CeZnAsN (space group #166); r2SCAN; total magnetic moment per formula unit: 0.00 μB
Fe3NO4F3 (space group #146); PBE+U; total magnetic moment: 0.00 μB per formula unit